{"formula": "FeCo3Ge", "sg": "Cmcm", "xc": "DFT-PBEsol", "aggregate compressional wave velocity V_P [km/s]": 6.070, "S-wave velocity of the polycrystalline material [km/s]": 3.111, "Debye temperature from elastic wave velocities [K]": 465.6}
{"formula": "Mo3P", "sg": "Pm-3n", "xc": "PET-MAD-S 1.6 (machine-learned potential)", "aggregate compressional wave velocity V_P [km/s]": 6.121, "S-wave velocity of the polycrystalline material [km/s]": 3.098, "Debye temperature from elastic wave velocities [K]": 426.3}
{"formula": "Al1 Cu1 Y1", "sg": "C2/m", "xc": "DFT-PBEsol", "aggregate compressional wave velocity V_P [km/s]": 5.244, "S-wave velocity of the polycrystalline material [km/s]": 2.869, "Debye temperature from elastic wave velocities [K]": 358.3}
{"formula": "F8 Hg1 Sr3", "sg": "Pm-3m", "xc": "DFT-r2SCAN", "aggregate compressional wave velocity V_P [km/s]": 4.753, "S-wave velocity of the polycrystalline material [km/s]": 2.359, "Debye temperature from elastic wave velocities [K]": 314.4}
{"formula": "Ca1 Cu4 Sn1", "sg": "F-43m", "xc": "DFT-PBEsol", "aggregate compressional wave velocity V_P [km/s]": 4.797, "S-wave velocity of the polycrystalline material [km/s]": 2.651, "Debye temperature from elastic wave velocities [K]": 355.3}
{"formula": "Cd2HgMgSSe3", "sg": "Pm", "xc": "DFT-PBEsol", "aggregate compressional wave velocity V_P [km/s]": 3.594, "S-wave velocity of the polycrystalline material [km/s]": 1.636, "Debye temperature from elastic wave velocities [K]": 183.3}
{"formula": "Mn2TiS4", "sg": "Cm", "xc": "DFT-PBEsol", "aggregate compressional wave velocity V_P [km/s]": 6.470, "S-wave velocity of the polycrystalline material [km/s]": 4.035, "Debye temperature from elastic wave velocities [K]": 548.4}
{"formula": "Al2 Ga3 In1 Sb6", "sg": "Pmm2", "xc": "DFT-r2SCAN", "aggregate compressional wave velocity V_P [km/s]": 4.297, "S-wave velocity of the polycrystalline material [km/s]": 2.477, "Debye temperature from elastic wave velocities [K]": 263.2}
{"formula": "Cd1 Se2 Te2 Zn3", "sg": "Pmm2", "xc": "DFT-PBEsol", "aggregate compressional wave velocity V_P [km/s]": 3.837, "S-wave velocity of the polycrystalline material [km/s]": 1.984, "Debye temperature from elastic wave velocities [K]": 222.0}
{"formula": "Cu3 Ni5", "sg": "Cmmm", "xc": "DFT-PBEsol", "aggregate compressional wave velocity V_P [km/s]": 5.799, "S-wave velocity of the polycrystalline material [km/s]": 2.964, "Debye temperature from elastic wave velocities [K]": 448.9}
{"formula": "L12 Ni3Au", "xc": "MACE-MPA-0 (machine-learned potential)", "aggregate compressional wave velocity V_P [km/s]": 4.738, "S-wave velocity of the polycrystalline material [km/s]": 2.490, "Debye temperature from elastic wave velocities [K]": 355.6}
{"formula": "Cu1 Pt2 Zn1", "sg": "Fm-3m", "xc": "DFT-PBEsol", "aggregate compressional wave velocity V_P [km/s]": 4.366, "S-wave velocity of the polycrystalline material [km/s]": 2.019, "Debye temperature from elastic wave velocities [K]": 284.2}
{"formula": "Ca1 H6 Os1 Sr1", "sg": "F-43m", "xc": "MACE-MPA-0 (machine-learned potential)", "aggregate compressional wave velocity V_P [km/s]": 4.661, "S-wave velocity of the polycrystalline material [km/s]": 2.749, "Debye temperature from elastic wave velocities [K]": 400.3}
{"formula": "B1 Cu2 Ga1 Se1 Te3", "sg": "P1", "xc": "DFT-PBEsol", "aggregate compressional wave velocity V_P [km/s]": 4.317, "S-wave velocity of the polycrystalline material [km/s]": 2.351, "Debye temperature from elastic wave velocities [K]": 276.4}
{"formula": "Fe2 Pd1", "sg": "Fd-3m", "xc": "PET-OMat-S (machine-learned potential)", "aggregate compressional wave velocity V_P [km/s]": 5.076, "S-wave velocity of the polycrystalline material [km/s]": 2.753, "Debye temperature from elastic wave velocities [K]": 389.4}
{"formula": "Cd1 Mg2 Se2 Te2 Zn1", "sg": "Pmm2", "xc": "DFT-PBEsol", "aggregate compressional wave velocity V_P [km/s]": 3.783, "S-wave velocity of the polycrystalline material [km/s]": 1.839, "Debye temperature from elastic wave velocities [K]": 200.9}
{"formula": "Co7 Ir1 Ni2", "sg": "C2/m", "xc": "DFT-PBEsol", "aggregate compressional wave velocity V_P [km/s]": 6.047, "S-wave velocity of the polycrystalline material [km/s]": 3.269, "Debye temperature from elastic wave velocities [K]": 490.5}
{"formula": "Fe2 Se4 Zn1", "sg": "C2/m", "xc": "DFT-PBEsol", "aggregate compressional wave velocity V_P [km/s]": 3.987, "S-wave velocity of the polycrystalline material [km/s]": 1.797, "Debye temperature from elastic wave velocities [K]": 234.1}